Simulation summary

* Ti₂ON [P4/mmm]: r2SCAN meta-GGA conventional cell volume (4 atoms) 38.45 Å³
* CsScO₂ [P4/nmm]: DFT-LDA conventional cell volume 143.0 Å³, number of formula units Z 2
* LiFe₂F₆ [C2/m]: r2SCAN+U conventional cell volume (36 atoms) 410.0 Å³, volume per atom 11.39 Å³
* B2 MgAg: PET-MAD-S 1.6 (machine-learned potential) conventional cell volume (2 atoms) 35.94 Å³, volume per atom 17.97 Å³
* PbGe [F-43m]: rev-vdW-DF2 conventional cell volume (8 atoms) 271.1 Å³
* CdCoF4 [Cmmm]: DFT (PBEsol) conventional cell volume (12 atoms) 159.6 Å³
* TiPdSn [P6₃/mmc]: r2SCAN meta-GGA conventional cell volume (6 atoms) 106.3 Å³, volume per atom 17.71 Å³
* Ca₂AlTaO₆ [P4/mmm]: SevenNet-0 (machine-learned potential) conventional cell volume 118.9 Å³, number of atoms in the cell 10, volume per atom 11.89 Å³
* Mg₂ZrGeO₆ [R3]: HSE06 hybrid DFT conventional cell volume (hexagonal axes) 313.8 Å³, number of formula units Z 3
* La₅O₂NS₄ [C2/m]: r2SCAN meta-GGA conventional cell volume 1066 Å³, number of atoms in the cell 48
* Mg₇ZnSi₄ [P4̄3m]: DFT (PBEsol) conventional cell volume 245.5 Å³, number of formula units Z 1
* CaPdSeO₆ [P312]: HSE06 hybrid DFT conventional cell volume 107.9 Å³, number of atoms in the cell 9
* Be₃MgCd₂Se₆ [C2]: TM conventional cell volume 521.4 Å³, number of atoms in the cell 24, volume per atom 21.72 Å³
* RhNi₆Ag [P4/mmm]: PET-OMat-S (machine-learned potential) conventional cell volume 96.77 Å³, number of atoms in the cell 8
* Sr₄FeCuZn₂Ge₄ [P3m1]: r2SCAN meta-GGA conventional cell volume (Z = 1) 290.6 Å³
* 2H-SiC [P63mc]: EDIP (force field) conventional cell volume 41.51 Å³, number of formula units Z 2, volume per atom 10.38 Å³
* W7Ir [Pm-3]: DFT (PBEsol) conventional cell volume 124.9 Å³, number of atoms in the cell 8
* Ba₄CuAgSi₆ [Fmm2]: HSE06 hybrid DFT conventional cell volume 1247 Å³, number of atoms in the cell 48
* MgB₂SiO₆ [R3̄]: HSE06 hybrid DFT conventional cell volume (hexagonal axes) 245.6 Å³, number of formula units Z 3, volume per atom 8.188 Å³
* YPd₂Zn [P6₃/mmc]: rMS-RPBEl conventional cell volume (Z = 2) 148.8 Å³, volume per atom 18.60 Å³
* HgGaC₄N₄S₄ [I4̄]: DFT (PBEsol) conventional cell volume (28 atoms) 604.5 Å³, volume per atom 21.59 Å³
* RbScI3 [Pnma]: r2SCAN+rVV10 conventional cell volume 768.2 Å³, number of formula units Z 4
* TaMo2Mn [Immm]: HISS conventional cell volume 119.1 Å³, number of atoms in the cell 8, volume per atom 14.88 Å³
* MoWS₄ [Cm]: PET-OMat-S+D3(BJ) (machine-learned potential) conventional cell volume 210.8 Å³, number of atoms in the cell 12
* Mg5CdSeTe5 [Cm]: MACE-MPA-0+D3(BJ) (machine-learned potential) conventional cell volume 773.8 Å³, number of atoms in the cell 24
* La₂GaTe [R3̄m]: DFT (PBEsol) conventional cell volume (hexagonal axes) 375.7 Å³, number of formula units Z 3
* Si₃CO₈ [C2]: r2SCAN meta-GGA conventional cell volume (24 atoms) 336.9 Å³, volume per atom 14.04 Å³
* K₂WBr₆ [Fm3̄m]: r2SCAN meta-GGA conventional cell volume 1116 Å³, number of formula units Z 4
* CaSnF₆ [C2/m]: PET-MAD-S 1.6 (machine-learned potential) conventional cell volume (16 atoms) 299.4 Å³, volume per atom 18.71 Å³
* Zr₃GaC [Cmcm]: r2SCAN meta-GGA conventional cell volume 356.4 Å³, number of atoms in the cell 20
* BaRh₃Sn₂ [P6/mmm]: DFT (PBEsol) conventional cell volume 123.4 Å³, number of atoms in the cell 6
* TiFeO₃ [R3m]: DFT (PBE) conventional cell volume (hexagonal axes, Z = 3) 210.8 Å³